Calculated properties

Compound & Symmetry & Functional & Result \\
\hline
HgW2PS3 & P-6m2 & hybrid DFT (HSE06) & volume of the unit cell 372.7 Å³; number of formula units Z 2; volume per atom 26.62 Å³ \\
La$_4$As$_2$O & I4/mmm, #139 & r2SCAN+rVV10 & unit cell volume (Z = 2) 363.9 Å³ \\
SrMoO$_4$ & C2/c, #15 & DFT (r2SCAN) & cell volume 348.7 Å³; number of formula units Z 4 \\
B2AsP & I-42d & HSE06+D3 & unit cell volume 194.7 Å³; number of formula units Z 4; volume per atom 12.17 Å³ \\
WNbMo$_2$ & Fm$\bar{3}$m, #225 & DFT (r2SCAN) & volume of the unit cell (16 atoms) 258.9 Å³ \\
Fe2Pd2Ni3Pt3 & P1 & DFT (PBEsol) & conventional cell volume (Z = 1) 130.0 Å³; volume per atom 13.00 Å³ \\
Sc$_4$Ga$_5$Si$_3$ & Cm, #8 & DFT (PBEsol) & cell volume (24 atoms) 411.9 Å³ \\
NbNi3 & Pm-3m & MACE-MPA-0 (machine-learned potential) & volume of the unit cell (Z = 1) 50.47 Å³; volume per atom 12.62 Å³ \\
Zr$_5$BSb$_3$ & P6$_3$/mcm, #193 & DFT (r2SCAN) & unit cell volume (18 atoms) 361.6 Å³ \\
YCuO$_3$ & R$\bar{3}$c, #167 & DFT (PBEsol) & cell volume (hexagonal axes) 315.3 Å³; number of formula units Z 6; volume per atom 10.51 Å³ \\
Ti3ZnAl & Cmmm & DFT (r2SCAN) & unit-cell volume (20 atoms) 321.4 Å³; volume per atom 16.07 Å³ \\
Ga$_2$SiF$_6$ & Fm$\bar{3}$m, #225 & DFT (r2SCAN) & conventional cell volume (36 atoms) 527.8 Å³; volume per atom 14.66 Å³ \\
Mg2HfTiIr2Zn2 & P-4m2 & DFT (r2SCAN) & unit cell volume 126.4 Å³; number of atoms in the cell 8 \\
AgAu6 & R-3 & DFT (r2SCAN) & unit cell volume (hexagonal axes) 369.4 Å³; number of formula units Z 3 \\
tetragonal CsAgCl$_2$ & - & DFT (r2SCAN) & unit cell volume (Z = 2) 253.0 Å³ \\
Cu2AlGaO4 & P-3m1 & DFT (PBE) & cell volume V 86.36 Å³; number of atoms in the cell 8 \\